Calculated properties

Crystal	Symmetry	Method	Remark	Magnetic moment [μB/formula unit]
ClRhS	Pmmn, orthorhombic	r2SCAN+rVV10	-	0.00
Ba4HfSn2RuO12	R-3m	DFT (PBEsol)	another spin order may be lower	2.00
MnNi	P4/mmm	MS2	in its own antiferromagnetic order	0.00
Fe6Ga2N	P4/mmm, tetragonal	r2SCAN meta-GGA	-	14.85
Co3La5NbO13	P2_1, monoclinic	r2SCAN+U	the magnetic order is undecided	0.00
BaCr3O4	Cmmm, orthorhombic	DFT (PBEsol)	not the ground state	10.75
Al4W	Cm, monoclinic	r2SCAN0	-	0.2
C3Hf3Lu2N3Zr	Pmma, orthorhombic	r2SCAN meta-GGA	-	0.00
LiVMoO6	Cm	r2SCAN+rVV10	-	0.00
IrLuRuSn	F-43m, cubic	r2SCAN meta-GGA	-	0.00
Ag4Al2Y	I4/mmm, tetragonal	r2SCAN meta-GGA	-	0.00
RbSb	C2/m	r2SCAN+rVV10	-	0.2
La4O12Zr3	R-3, rhombohedral	r2SCAN meta-GGA	-	0.00
B4O8Ti	Pnma, orthorhombic	HSE06 hybrid DFT	-	0.00
CsBiF4	P63/mmc	HSE06 hybrid DFT	-	0.00
AlB4HfTa2	P6_3/mmc, hexagonal	r2SCAN meta-GGA	-	0.00